Computed values

Q: What does SevenNet-0 (machine-learned potential) give for tetragonal F1 Na3 O4 Se1 (I4/mcm, tetragonal)?
A: The volume of the unit cell is 499.4 Å³ and the number of formula units Z is 4.

Task: estimate the PBE+D3 result for cubic Ca1 F2 (Fm-3m, cubic).
Answer: volume of the unit cell (Z = 4) 167.1 Å³

Task: estimate the rev-vdW-DF2 result for monoclinic Sc1 Se4 Te1 (C2/m, monoclinic).
Answer: volume of the unit cell (12 atoms) 310.0 Å³

Q: What does HSE06 give for rhombohedral Cd1 Ga4 P4 Se1 (R3m, rhombohedral)?
A: The volume of the unit cell (hexagonal axes, 30 atoms) is 653.7 Å³ and the volume per atom is 21.79 Å³.

Task: estimate the SevenNet-0 (machine-learned potential) result for rhombohedral Ge1 Hf5 N8 (R-3m, rhombohedral).
Answer: volume of the unit cell (hexagonal axes) 538.9 Å³ and number of atoms in the cell 42

Task: estimate the PBE+U result for orthorhombic Mn1 Ni4 O8 V1 (Imm2, orthorhombic).
Answer: volume of the unit cell (28 atoms) 297.9 Å³

Task: estimate the GGA-PBEsol result for AgCu2 (I4/mcm).
Answer: volume of the unit cell (12 atoms) 175.5 Å³

Task: estimate the r2SCAN+rVV10 result for monoclinic As7 Fe1 Ge8 Te20 (Cm, monoclinic).
Answer: volume of the unit cell 1964 Å³, number of atoms in the cell 72 and volume per atom 27.28 Å³

Task: estimate the PET-OMAD-S (machine-learned potential) result for monoclinic C7 Si1 (Cm, monoclinic).
Answer: volume of the unit cell 109.0 Å³, number of atoms in the cell 16 and volume per atom 6.814 Å³

Task: estimate the GGA-PBE result for cubic Sc1 Zn2 Zr1 (Fm-3m, cubic).
Answer: volume of the unit cell (Z = 4) 298.6 Å³ and volume per atom 18.66 Å³

Q: What does r²SCAN give for orthorhombic In2 Ir1 Y1 (Cmcm, orthorhombic)?
A: The volume of the unit cell is 349.4 Å³, the number of atoms in the cell is 16 and the volume per atom is 21.84 Å³.

Q: What does GGA-PBE give for tetragonal Hf1 V1 Zn6 (P4/mmm, tetragonal)?
A: The volume of the unit cell (8 atoms) is 121.3 Å³ and the volume per atom is 15.16 Å³.

Task: estimate the r²SCAN result for NbC (F-43m).
Answer: volume of the unit cell 114.6 Å³, number of formula units Z 4 and volume per atom 14.33 Å³

Task: estimate the r2SCAN+D4 result for hexagonal C6 Nd1 Si1 (P6/mmm, hexagonal).
Answer: volume of the unit cell 189.4 Å³ and number of atoms in the cell 16

Q: What does r2SCAN+rVV10 give for gudmundite (FeSbS)?
A: The volume of the unit cell (Z = 4) is 195.2 Å³.

Q: What does r²SCAN give for HfZr2In (P4/mmm)?
A: The volume of the unit cell (Z = 1) is 88.04 Å³.